Simulation summary

| Crystal | Space group | Method | Magnetic moment [μB per formula unit] |
|---|---|---|---|
| Mg<sub>2</sub>HgTe<sub>3</sub> | Cc | HSEsol | 0.00 |